Calculated properties

With HSE06, we obtain for VBr2 (P-3m1) a calculated layer band gap of 4.18 eV.
Calculations on VTeSe (C2/m, No. 12) with r²SCAN+rVV10 yield a calculated layer band gap of 0.00 eV.
With HSE06, we obtain for Eu(NO3)(OH)2 (P21) a calculated layer band gap of 3.33 eV.
Calculations on uranyl fluoride (R-3m, No. 166) with HSE06 yield a calculated layer band gap of 5.10 eV.
With HSE06, we obtain for Mg4ZnO4(OH)2 (P-3m1, No. 164) a calculated layer band gap of 3.55 eV.
Calculations on Bi2OSe2 (P4/nmm, No. 129) with HSE06 yield a calculated layer band gap of 1.25 eV.
Calculations on PSe2 (C2/m, No. 12) with HSE06 yield a calculated layer band gap of 1.24 eV.
Calculations on HfTi2Se6 (P-31m, No. 162) with HSE06 yield a calculated layer band gap of 0.50 eV.
Calculations on tritin octafluoride (P21/c, No. 14) with HSE06 yield a calculated layer band gap of 4.73 eV.
Calculations on InSeF (C2/m, No. 12) with HSE06 yield a calculated layer band gap of 2.76 eV.
Calculations on C7H14ClN10O6Sm (P-1, No. 2) with HSE06 (remark: 4f levels left out) yield a calculated layer band gap of 5.45 eV.
Calculations on Ir2S2BrCl (Pmm2, No. 25) with HSE06 yield a calculated layer band gap of 1.35 eV.